DFT results

| Formula | Symmetry | Functional | Result |
|---|---|---|---|
| Mn3ZnC2 | P63/mmc | r2SCAN meta-GGA | E above hull 73 meV per atom; cohesive energy (E_coh) 4.42 eV per atom; DOS(EF) 0.36 per eV per atom; bare electronic specific heat coefficient γ 5.10 mJ/(mol K²); density 6.72 g/cm3 |
| TaTe3 | P21/m | r2SCAN+rVV10 | E above hull 1 meV per atom; cohesive energy (E_coh) 4.31 eV per atom; DOS(EF) 0.21 per eV per atom; bare electronic specific heat coefficient γ 2.00 mJ/(mol K²); density 8.48 g/cm3; SOC-corrected formation energy -0.338 eV per atom |
| SrPt2Bi2 | P4/nmm | r2SCAN+rVV10 | E above hull 50 meV per atom; cohesive energy (E_coh) 4.45 eV per atom; DOS(EF) 0.50 per eV per atom; bare electronic specific heat coefficient γ 5.90 mJ/(mol K²); density 11.76 g/cm3; SOC-corrected formation energy -0.497 eV per atom |
| Sr2Pd2Ga | Immm | r2SCAN meta-GGA | E above hull 20 meV per atom; cohesive energy (E_coh) 3.62 eV per atom; DOS(EF) 0.42 per eV per atom; bare electronic specific heat coefficient γ 5.00 mJ/(mol K²); density 6.26 g/cm3 |
| orthorhombic TaMoTe4 | Pmn21, orthorhombic | r2SCAN+rVV10 | E above hull 6 meV per atom; cohesive energy (E_coh) 4.42 eV per atom; DOS(EF) 0.38 per eV per atom; bare electronic specific heat coefficient γ 5.34 mJ/(mol K²); density 8.36 g/cm3; SOC-corrected formation energy -0.359 eV per atom |
| orthorhombic V3Cr2Ga3 | Imm2, orthorhombic | r2SCAN meta-GGA | E above hull 84 meV per atom; cohesive energy (E_coh) 3.83 eV per atom; DOS(EF) 0.43 per eV per atom; bare electronic specific heat coefficient γ 8.08 mJ/(mol K²); density 6.84 g/cm3 |
| orthorhombic MgGaSn2 | Cmmm, orthorhombic | r2SCAN meta-GGA | E above hull 172 meV per atom; cohesive energy (E_coh) 2.70 eV per atom; DOS(EF) 0.41 per eV per atom; bare electronic specific heat coefficient γ 3.84 mJ/(mol K²); density 5.95 g/cm3; SOC-corrected formation energy 0.068 eV per atom |
| orthorhombic Sc4Co3Ir | Pmmm, orthorhombic | r2SCAN meta-GGA | E above hull 12 meV per atom; cohesive energy (E_coh) 5.19 eV per atom; DOS(EF) 0.25 per eV per atom; bare electronic specific heat coefficient γ 4.72 mJ/(mol K²); density 7.20 g/cm3; SOC-corrected formation energy -0.513 eV per atom |